Calculated properties

According to r2SCAN+rVV10, tetragonal NaTaO3 (P4/mbm) has a unit cell volume of 117.5 Å³, a number of formula units Z of 2 and a volume per atom of 11.75 Å³.